Simulation summary

TiHfSSe$_3$ (#6), +1.5% shear deformation between [010] and [100] by HSE06+D3(BJ) → computed band gap 0.51 eV
Zn$_8$Cd$_3$MgTe$_{12}$ (#1) by HSEsol → computed band gap 2.07 eV